{"formula": "Sr2CaAlGe2", "sg": "Ibam", "xc": "DFT-r2SCAN", "net magnetization [Bohr magnetons per atom]": 0.1}
{"formula": "BaTe2", "sg": "I4/mcm, no. 140", "case": "N_Te defect", "xc": "r2SCAN+rVV10 with HSE06 band edges", "number of unpaired electrons in the 0 charge state": 1, "number of unpaired electrons in the -1 charge state": 0.00}
{"formula": "HfGd2O5", "sg": "C2/c, no. 15", "xc": "DFT-r2SCAN", "TN [K]": 3.6, "molecular-field ordering temperature [K]": 6.3, "TCW [K]": -8.1, "magnon bandwidth W [meV]": 0.53, "speed of the fastest magnons [km/s]": 0.22, "slowest spin-wave velocity vsw [km/s]": 0.07}
{"formula": "AsAlNSb", "sg": "P3m1, no. 156", "xc": "BEEF-vdW", "remark": "doubtful", "index of refraction at 589 nm": 3.315}
{"formula": "CdCeRbTe3", "sg": "Cmcm, no. 63", "xc": "r2SCAN+rVV10", "Vzz at the Rb nucleus [×10²¹ V/m²]": 0.54, "electric field gradient asymmetry η at the rubidium nucleus": 0.04, "absolute value of the nuclear quadrupole coupling constant of rubidium [MHz]": 1.73, "highest nuclear quadrupole resonance frequency of rubidium [MHz]": 0.865, "Vzz at the Cd nucleus [×10²¹ V/m²]": -5.51, "electric field gradient asymmetry η at the cadmium nucleus": 0.29}
{"formula": "CuInXeBr4", "sg": "P2/c", "xc": "r2SCAN+rVV10", "E_f [eV atom⁻¹]": -0.6}
{"formula": "Al2CaTe4", "sg": "I422, no. 97", "xc": "DFT-PBEsol", "VRH shear modulus G [GPa]": 16.29, "Hill Young's modulus EH [GPa]": 41.54, "C11 [GPa]": 38.66, "C12 [GPa]": 26.52, "C13 [GPa]": 17.25}
{"formula": "Ti8K7Te16", "sg": "R-3m, no. 166", "xc": "r2SCAN+rVV10", "E_f [eV atom⁻¹]": -1.0}
{"formula": "FrCuH4", "sg": "C2/m", "xc": "DFT-r2SCAN", "E_f [eV atom⁻¹]": -0.1}
{"formula": "BiSBr", "sg": "P21/m", "xc": "SCAN+rVV10", "computed energy gap [eV]": 1.5, "measured": "BiSBr (SbSI type, Pnma): band gap = 1.88 eV"}
{"formula": "strontianite (SrCO3)", "sg": "Pnma", "xc": "revTPSS", "C33 [GPa]": 103, "C44 [GPa]": 36.9, "C66 [GPa]": 26.0}
{"formula": "FeSb2Se4", "sg": "C2/m, no. 12", "xc": "r2SCAN+rVV10", "bulk modulus B [GPa]": 31}
{"formula": "SrCa2Ga2", "sg": "C2/m", "xc": "DFT-r2SCAN", "distance between nearest gallium atoms [Å]": 2.68, "dNN(Ca–Ga) [Å]": 3.03, "dNN(Sr–Ga) [Å]": 3.47}
{"formula": "Ru3V2Ge2", "sg": "R3m, no. 160", "xc": "DFT-r2SCAN", "elastic constant C11 [GPa]": 375, "elastic constant C12 [GPa]": 168, "elastic constant C13 [GPa]": 153, "elastic constant C33 [GPa]": 366, "elastic constant C44 [GPa]": 81.7, "elastic constant C14 [GPa]": -7.1}
{"formula": "HfK2Te2Br", "sg": "P-3m1, no. 164", "xc": "r2SCAN+rVV10", "ratio of the two largest principal plasma energies (smaller/larger)": 1, "flat-surface absorptance averaged over the solar spectrum [%]": 74, "luminous transmittance in daylight (200 nm film) [%]": 5, "negative of the ratio of the real to the imaginary part of the permittivity at 555 nm": 0.00, "555 nm reflectivity [%]": 21, "difference in reflectivity between polarization directions at a wavelength of 555 nm [points]": 2}
{"formula": "Al3InSb4", "sg": "P-43m, no. 215", "xc": "DFT-HSE06", "computed energy gap [eV]": 1.5}